Calculated properties

Ba3Ti2O7 [Fmm2]; r²SCAN; depth of the self-trapped electron's level 0.99 eV; electron self-trapping energy 0.24 eV; self-trapping energy of an electron on a metal or metalloid 0.24 eV